compound & space group & theory & remark & result \\
\hline
Ge$_3$CO$_8$ & C2 & DFT (r2SCAN) & - & cell volume 364.2 Å³; number of atoms in the cell 24 \\
AgGaGeSe$_4$ & I-4 & hybrid DFT (HSE06) & - & cell volume 360.4 Å³; number of atoms in the cell 14 \\
Al8C3Si3 & Cm & PET-MAD-S 1.6 (machine-learned potential) & - & cell volume (28 atoms) 441.8 Å³ \\
Ti$_2$WZn & P4/mmm & DFT (r2SCAN) & - & cell volume 61.92 Å³; number of atoms in the cell 4 \\
WB4 & P63/mmc & DFT (r2SCAN) & - & cell volume (10 atoms) 82.60 Å³ \\
Cd$_3$Zn$_2$Al & Cmmm & DFT (r2SCAN) & - & cell volume (12 atoms) 231.4 Å³ \\
Hf$_2$CAs$_2$ & P-3m1 & DFT (r2SCAN) & - & cell volume (Z = 1) 95.00 Å³ \\
ZnY2O4 & Fd-3m & OFR2 & - & cell volume 785.1 Å³; number of atoms in the cell 56; volume per atom 14.02 Å³ \\
antimony trioxide & Fdd2 & PET-MAD-S 1.6+D3(BJ) (machine-learned potential) & - & cell volume 787.6 Å³; number of atoms in the cell 40 \\
Ge$_3$S$_2$Se & P-3m1 & DFT (r2SCAN) & - & cell volume 122.6 Å³; number of formula units Z 1; volume per atom 20.44 Å³ \\
ordered Mg$_{0.5}$Cd$_{0.5}$Te & P-4m2 & DFT (PBEsol) & - & cell volume (4 atoms) 134.3 Å³ \\
Mo$_2$TeS$_3$ & P3m1 & vdW-DF-cx & - & cell volume 114.8 Å³; number of formula units Z 1 \\
Ag2HgSnSSe3 & Cm & PET-OMAD-S (machine-learned potential) & - & cell volume (Z = 2) 422.6 Å³ \\
ordered GeSe$_{0.5}$Te$_{0.5}$ & Pmn2$_1$ & DFT (LDA) & - & cell volume (8 atoms) 193.3 Å³; volume per atom 24.16 Å³ \\
HfTi$_2$Mo$_3$N$_6$ & P3m1 & PET-OMAD-S (machine-learned potential) & - & cell volume 119.8 Å³; number of atoms in the cell 12 \\
Ta$_3$Au & Cmmm & LAK & - & cell volume (Z = 2) 149.1 Å³ \\
Nb$_3$Cr$_2$In & Fd-3m & DFT (r2SCAN) & - & cell volume (Z = 16) 1667 Å³ \\
Li$_2$AgPSe$_4$ & I-42m & DFT (r2SCAN) & - & cell volume (16 atoms) 370.7 Å³ \\
Hf$_3$TaIn$_8$ & I4/mmm & HSE03 & - & cell volume (24 atoms) 552.1 Å³ \\
Ni$_4$AgCuBi$_2$ & Pm & PET-OMat-S (machine-learned potential) & doubtful: it relaxed to a cell whose proportions differ from the given one's by over 8% & cell volume (Z = 1) 131.0 Å³ \\
neodymium orthoferrite (NdFeO$_3$) & - & r2SCAN+U & - & cell volume (20 atoms) 238.8 Å³ \\
Al2V4O9 & P-3c1 & DFT (r2SCAN) & - & cell volume (30 atoms) 285.3 Å³ \\
PtTl$_{2}$Cl$_{4}$Br$_{2}$ & I4/mmm & PET-MAD-S 1.6 (machine-learned potential) & - & cell volume (Z = 2) 501.2 Å³; volume per atom 27.84 Å³ \\
MgCoMnF6 & Cmmm & r2SCAN+U & - & cell volume (36 atoms) 429.1 Å³ \\